crystal, space group, system, method, remark, result
MgNb2C, #194, -, r2SCAN, -, colour CIELAB (L*) 76; colour CIELAB (a*) 1; colour CIELAB (b*) 10; colour CIELAB (C*) 10
SrNiSnGe2, I4mm, -, r2SCAN, "metallic, and in good metals electrons carry most of the heat", electronic thermal conductivity by Wiedemann Franz at 300 K 40 W/(m K); bulk over shear modulus 2.17; longitudinal sound speed 4.33 km/s; transverse sound speed 2.32 km/s; mean sound speed 2.59 km/s; Debye temperature 280 K; minimum lattice thermal conductivity 0.66 W/(m K)
phenakite (Be2SiO4), -, evaluated at temperature T = 600 K, r2SCAN, -, lattice thermal conductivity 23 W/(m K); isotopically pure lattice thermal conductivity 23 W/(m K); lattice thermal conductivity in 100 nm grains 14 W/(m K); lattice thermal diffusivity 6.0 mm²/s; isochoric heat capacity 3.90 MJ/(m³ K); heat capacity weighted anharmonic linewidth percent of frequency 0.91
Al5Ge3, P1, on the lattice of Si5Ge3, HSE06, -, density of states within about 0.2 eV of the Fermi level 0.403 states/eV per atom
Ce2VWN6, #14, -, r2SCAN, -, states at the Fermi level per eV per atom of its element (Ce 5d) 0.041; states at the Fermi level per eV per atom of its element (Ce 4f) 0.81; states at the Fermi level per eV per atom of its element (V 3d) 0.83; states at the Fermi level per eV per atom of its element (W 5d) 0.39; states at the Fermi level per eV per atom of its element (N 2p) 0.070
V4Fe3Ru, #123, -, r2SCAN, -, mean Bader basin volume (V) 10.2 Å³; mean Bader basin volume (Fe) 13.9 Å³; mean Bader basin volume (Ru) 18.7 Å³
Ca2La2Rh, P4/mmm, -, PBEsol, -, formation energy -0.25 eV/atom
CeUH2Br4, #187, -, HSE06, -, calculated band gap 2.40 eV
K2MnNp2Se6, #12, -, r2SCAN+rVV10, -, formation energy -1.47 eV/atom
MgMnPt2, #47, -, HSE06, -, density of states within about 0.4 eV of the Fermi level 0.211 states/eV per atom; largest spin moment on one atom 4.431 μB
SnWS4, #160, -, rVV10, -, calculated band gap 0.16 eV
B-type Nd2O3, #12, (20-1)-oriented surface, r2SCAN+U, 4f levels left out, surface ionization energy 5.88 eV
Cu2CoSnS4, #121, evaluated at temperature T = 600 K, r2SCAN, -, cubic forces at classical thermal displacements percent of harmonic 30; four phonon percent of heat carrying phonons scattering 26; tunnelling percent of conductivity 4
UTcS3, Pnma, -, r2SCAN, -, field gradient Vzz (Tc) -3.87 ×10²¹ V/m²; field gradient's asymmetry (Tc) 0.78; quadrupole coupling size (Tc) 12.1 MHz; highest NQR line (Tc) 1.91 MHz
SbSe, #64, "temperature: 600, bands: hse06, carriers: electrons, doping: 19", "strained cells' levels (r2SCAN, without spin-orbit coupling)", -, electrons' deformation potential 3.7 eV
C16H36N4NiO4P2S4, #2, -, r2SCAN+rVV10, -, formation energy -0.32 eV/atom
beta-Ga2O3, C2/m, Al on Ga's site next to Zn on Ga's site, HSE06, -, binding energy (positive if they attract) (Fermi level at the host's own trapped hole's level) 0.03 eV; binding energy (positive if they attract) (Fermi level at mid-gap) 0.03 eV; binding energy (positive if they attract) (Fermi level at the conduction band's bottom) 0.03 eV; binding energy (positive if they attract) (between neutral defects) 0.01 eV
LiZrNiIn, F-43m, "neutral Ni-on-In antisite, 32-atom cell, from the pure elements", MACE-MPA-0 (machine-learned potential), -, formation energy 1.89 eV
FeCo3Si8, #221, pair: Co Fe, "PET-OMATPES, in a cluster expansion on structures that the potential relaxed and DFT didn't", -, disordering temperature by a learned potential's cluster expansion 60 K; temperature of full disorder by a learned potential's cluster expansion 60 K; share of antisites at 1000 K by a learned potential's cluster expansion 75 %; ordering energy by a learned potential's cluster expansion 2 meV per atom
SrAuZn2In, #44, -, r2SCAN, -, formation energy -0.46 eV/atom
MnHf8Te6, Pmmn, -, r2SCAN+rVV10, -, states at Fermi level with spin-orbit coupling 0.46 per eV per atom
Sr2IrZn, #160, -, r2SCAN+rVV10, -, net magnetic moment 0.00 μB/atom
CaRh2B2, #70, "(111)-oriented surface, Ca termination above B", r2SCAN, -, outer atoms move out from slab middle (Ca) -0.05 Å
Hf2N3H2, #166, -, r2SCAN+D4, -, net magnetic moment 0.00 μB/atom
Tl2CaTa2O7, #12, -, r2SCAN+rVV10, -, energy above hull 20 meV/atom; cohesive energy 6.29 eV/atom; density 8.72 g/cm³; formation energy with spin-orbit coupling -2.632 eV/atom
Hf3Au2In3, #189, -, r2SCAN, -, formation energy -0.39 eV/atom
double perovskite Ba2NiWO6, -, -, derived from displacements and Berry phases for the dielectric response (r2SCAN+U), -, mean frequency of the polar vibrations 209 cm⁻¹
TiTaO4, #119, (100)-oriented surface, PBEsol, -, surface energy 0.93 J/m2
Mg2InCr3S8, R-3m, -, r2SCAN, -, energy above hull 18 meV/atom; cohesive energy 4.03 eV/atom; density 3.46 g/cm³
Ag3MnO4, #15, -, r2SCAN+U, -, elastic constant (C44) 8.8 GPa; elastic constant (C55) 15.1 GPa; elastic constant (C66) 18.5 GPa; elastic constant (C15) -0.5 GPa; elastic constant (C25) -0.1 GPa; elastic constant (C35) 0.8 GPa
ScWN3, #161, Sc-on-W antisite defect (Sc_W), HSE06, -, transition level above valence band (+3/-3) 1.32 eV; transition level below conduction band (+3/-3) 1.12 eV
LaNi2In3, #191, -, r2SCAN, -, reflectance (450 nm) 42 %; reflectance (550 nm) 49 %; reflectance (633 nm) 55 %; reflectance (650 nm) 56 %